Computed values

KCuZrCl6 (P-31c) by r2SCAN with spin–orbit coupling -> r2SCAN band gap with spin-orbit coupling 1.18 eV
BiMn2I8 (C2/m) by r2SCAN+U+rVV10 -> electric field gradient (EFG) Vzz at bismuth nuclei 4.55 ×10²¹ V/m², (Vxx − Vyy)/Vzz at the Bi site 0.18, Bi quadrupolar coupling magnitude 46.5 MHz, highest nuclear quadrupole resonance frequency of bismuth 7.72 MHz, electric field gradient (EFG) Vzz at manganese nuclei -1.70 ×10²¹ V/m², (Vxx − Vyy)/Vzz at the Mn site 0.98